Compound	Symmetry	System	Functional	Remark	Result	experiment
Y5AgSe8	F-43m	-	r2SCAN+rVV10	-	mean net atomic charge of Ag from Bader analysis 0.39 e; mean net atomic charge of Y from Bader analysis 1.97 e; mean net atomic charge of Se from Bader analysis -1.28 e	-
TlCuSe2	I-42d	-	r²SCAN	-	G-modulus 20.0 GPa; Young modulus 53.4 GPa; Poisson's coefficient ν 0.34; theoretical density 6.88 g/cm^3; B 54.5 GPa; universal anisotropy factor A_U 1.2	density = 7.11 g/cm³ (chalcopyrite, L.T.)
Ti3Mo3Sb2	R32, rhombohedral	-	r²SCAN	-	Ti 3d PDOS per atom integrated over occupied states 3.0; occupied Ti 3d band center relative to the Fermi level -1.70 eV; Mo 4d PDOS per atom integrated over occupied states 5.5; occupied Mo 4d band center relative to the Fermi level -2.08 eV; Sb 5s PDOS per atom integrated over occupied states 1.4; occupied Sb 5s band center relative to the Fermi level -10.83 eV	-
Cs5NpO5	C2/m, monoclinic	-	r2SCAN+rVV10	-	V/N 30.1 Å³ per atom	-
MgZnSnF6	P312, trigonal	holes	r2SCAN + SOC	-	thermopower at 300 K for a doping level of 1e+18 cm⁻³ 579 μV/K; thermopower at 300 K for a doping level of 1e+19 cm⁻³ 382 μV/K; thermopower at 300 K for a doping level of 1e+20 cm⁻³ 194 μV/K; thermopower at 300 K for a doping level of 1e+21 cm⁻³ 65 μV/K	-
Pm-3n Mo3Si(100) on R-3m BaTiF6(01-12)	-	-	r2SCAN+rVV10 with HSE06 band edges	this method failed a lab check: a barrier's change between two metals on one substrate	Φ_Bn 0.64 eV; Φ_Bp 6.00 eV	-
Ga2SiS	I-42d	+2% uniaxial strain along [100]	r²SCAN	-	softest optical mode frequency at q = 0 (negative if unstable) 83.51 1/cm; mean electronic dielectric constant ε_∞ 10.27; zero-frequency electronic refractive index (directional average) 3.205	-
ordered Mg0.8Cd0.2S(11-20) slab	P3m1, trigonal	terminated by Mg4CdS5 over Mg4CdS5, from the bulk band edges	r²SCAN	-	surface ionization potential 6.22 eV	-
Ag2CdSnS2Se2	Fmm2, orthorhombic	-	B3PW91	-	computed band-gap energy 1.20 eV	-
ZnWO3F2	Cmcm, orthorhombic	Al-on-Zn substitution	r2SCAN with HSE06 band edges	further charges may be stable	(1+/0) level relative to the valence band maximum 4.48 eV; (1+/0) level's depth below the conduction band minimum 0.56 eV	-
Ta4W3Mn	P4/mmm, tetragonal	-	r²SCAN	-	G-modulus 91.1 GPa; Young modulus 244 GPa; Poisson's coefficient ν 0.34; theoretical density 17 g/cm^3; B 255 GPa; universal anisotropy factor A_U 0.15	-
barium metavanadate(010) slab	C2/m, monoclinic	terminated by BaV2O6 over BaV2O6, from the bulk band edges	r²SCAN	-	surface ionization potential 7.03 eV	-